DFT results

## In<sub>2</sub>Ga<sub>3</sub>TlSb<sub>6</sub> [Pmm2]
PBEsol results
conventional cell volume (Z = 1): 382.1 Å³

## SnSi<sub>3</sub> [P3m1]
PBEsol results
cell volume (4 atoms): 93.05 Å³

## RbY(SO4)2 [P-3m1]
r2SCAN results
unit-cell volume: 206.8 Å³
number of atoms in the cell: 12
volume per atom: 17.23 Å³

## Ag<sub>12</sub>Zn<sub>11</sub>In<sub>12</sub>WSe<sub>36</sub> [Cm]
r2SCAN+rVV10 results
unit cell volume: 3727 Å³
number of formula units Z: 2

## L12 ScAl<sub>3</sub>
PBE+D2 results
unit cell volume: 68.86 Å³
number of atoms in the cell: 4

## Rb2ErCl5 [Pnma]
r2SCAN+rVV10 results
cell volume: 964.5 Å³
number of atoms in the cell: 32

## Ga<sub>5</sub>AlP<sub>6</sub> [Cm]
r2SCAN results
cell volume V: 487.4 Å³
number of formula units Z: 2

## Rb3TaSe2Po2 [Fmm2]
PBEsol results
cell volume: 1282 Å³
number of formula units Z: 4

## TiTa [Cmmm]
PET-OMAD-S (machine-learned potential) results
unit cell volume (4 atoms): 67.94 Å³

## VPtGa [P-62m]
r2SCAN results
remark: doubtful
conventional cell volume: 130.7 Å³
number of formula units Z: 3

## zinc-blende AlP [F-43m]
PBE+D3(BJ) results
cell volume V: 163.8 Å³
number of formula units Z: 4

## CoPd [P-6m2]
PBEsol results
conventional cell volume: 25.65 Å³
number of formula units Z: 1